{"compound": "scheelite HfGeO4", "method": "DFT-HSE06", "theoretical band-gap energy [eV]": 6.18}